Computed values

Al2SiO5 (Pnnm, #58), pressurized to 16 GPa; DFT-HSE06; power reflection coefficient at 589 nm 5.115 %; real part of the complex refractive index at 589 nm 1.585; extinction coefficient at 589 nm 0.000; real part of the complex refractive index at 193 nm 1.685; extinction coefficient at 193 nm 0.000; vs measured: Al2SiO5 (andalusite, Pnnm) at ambient pressure: refractive index = 1.64 (at 589 nm, single value)